{"compound": "RuPt", "space_group": "P-6m2", "method": "rMS-RPBEl", "cell volume [Å³]": 28.51, "number of formula units Z": 1}
{"compound": "As2TeSe2", "space_group": "P1", "method": "r²SCAN+D4", "cell volume (Z = 1) [Å³]": 144.7}
{"compound": "AuPd₄NiSn₂", "space_group": "Amm2", "method": "PBEsol", "cell volume (16 atoms) [Å³]": 249.9}
{"compound": "BaTh₂Cu₆", "space_group": "P6/mmm", "method": "r²SCAN", "cell volume [Å³]": 190.0, "number of atoms in the cell": 9, "volume per atom [Å³]": 21.11}
{"compound": "RuPt₄Au", "space_group": "Amm2", "method": "r²SCAN", "cell volume (Z = 2) [Å³]": 184.9}
{"compound": "Cd₅BeSSe₅", "space_group": "P3m1", "method": "PET-MAD-S 1.6 (machine-learned potential)", "cell volume (Z = 1) [Å³]": 316.4, "volume per atom [Å³]": 26.37}
{"compound": "Be2Y2SiO7", "space_group": "P-421m", "method": "SevenNet-0 (machine-learned potential)", "cell volume (Z = 2) [Å³]": 259.3}
{"compound": "RbLaSnBr6", "space_group": "P312", "method": "PBEsol", "cell volume [Å³]": 366.3, "number of formula units Z": 1}
{"compound": "Ba₂AgH₆", "space_group": "Fm-3m", "method": "r²SCAN", "cell volume [Å³]": 532.1, "number of formula units Z": 4}
{"compound": "AgAuCuSbSe₄", "space_group": "I-4", "method": "r²SCAN+D4", "cell volume [Å³]": 404.1, "number of formula units Z": 2}
{"compound": "Ba₇CdTa₃₂O₈₈", "space_group": "P312", "method": "r²SCAN", "cell volume (Z = 1) [Å³]": 1710}
{"compound": "CaN2Br2", "space_group": "C2/m", "method": "r²SCAN+rVV10", "cell volume (10 atoms) [Å³]": 286.5, "volume per atom [Å³]": 28.65}
{"compound": "Ag₂HgGeTe₄", "space_group": "I-4", "method": "r²SCAN+rVV10", "cell volume (16 atoms) [Å³]": 507.0}
{"compound": "AgTl₂AsTe₂", "space_group": "I-4m2", "method": "PET-MAD-S 1.6 (machine-learned potential)", "cell volume (12 atoms) [Å³]": 404.0}
{"compound": "A-type Lu2O3", "space_group": "P-3m1", "method": "revPBE+D3", "cell volume (5 atoms) [Å³]": 65.05}
{"compound": "Ba₆SnGeO₂", "space_group": "Fm-3m", "method": "LDA", "cell volume [Å³]": 1184, "number of formula units Z": 4, "volume per atom [Å³]": 29.59}
{"compound": "SnSi₃S₈", "space_group": "I-4", "method": "r²SCAN+rVV10", "cell volume [Å³]": 584.2, "number of formula units Z": 2, "volume per atom [Å³]": 24.34}
{"compound": "SnW3Se5Te3", "space_group": "P3m1", "method": "rVV10", "cell volume (12 atoms) [Å³]": 301.7, "volume per atom [Å³]": 25.14}
{"compound": "K3Tl(TeO3)2", "space_group": "P-3", "method": "r²SCAN+rVV10", "cell volume (Z = 1) [Å³]": 237.2}
{"compound": "Pb₂ZrSnO₆", "space_group": "P4mm", "method": "MACE-MPA-0 (machine-learned potential)", "cell volume [Å³]": 147.5, "number of atoms in the cell": 10}
{"compound": "KBiO₂", "space_group": "C2/c", "method": "r²SCAN", "cell volume (16 atoms) [Å³]": 305.8}
{"compound": "Li2CdThTe4", "space_group": "P2/m", "method": "PET-OMat-S (machine-learned potential)", "cell volume [Å³]": 235.8, "number of atoms in the cell": 8}
{"compound": "MnCo₅Ga₂", "space_group": "P4/mmm", "method": "r²SCAN", "cell volume (Z = 1) [Å³]": 92.40}
{"compound": "fluorite-type PtAl₂", "method": "MEAM (force field)", "cell volume [Å³]": 211.4, "number of formula units Z": 4}